DFT results

PET-OMat-S (machine-learned potential) predicts that FePt2Ni [Pmmm] has a volume of the conventional unit cell (4 atoms) of 52.65 Å³.
MACE-MPA-0 (machine-learned potential) predicts that Ga4Al6P2Sb3As5 [C2] has a volume of the conventional unit cell of 983.0 Å³ and a number of formula units Z of 2.
r2SCAN predicts that Ag6ZnAl5 [C2/m] has a volume of the conventional unit cell (24 atoms) of 387.1 Å³ and a volume per atom of 16.13 Å³.
r2SCAN predicts that TiSi4TaC6 [P3m1] has a volume of the conventional unit cell of 137.3 Å³, a number of atoms in the cell of 12 and a volume per atom of 11.44 Å³.
r2SCAN gives Ca8Mg [I4/mmm] a volume of the conventional unit cell (18 atoms) of 723.1 Å³.
PBE+D3 predicts that rock-salt SiC [Fm-3m] has a volume of the conventional unit cell (8 atoms) of 65.73 Å³.
r2SCAN predicts that Ti3TaRe4 [Im-3m] has a volume of the conventional unit cell (Z = 2) of 244.3 Å³ and a volume per atom of 15.27 Å³.
PET-OMat-S+D3(BJ) (machine-learned potential) gives HfSeS [P-3m1] a volume of the conventional unit cell (12 atoms) of 274.1 Å³.